DFT results

Crystal; Symmetry; Method; Magnetic moment per formula unit [μB]
Ca2Co12P7; P-6; r²SCAN; 7.54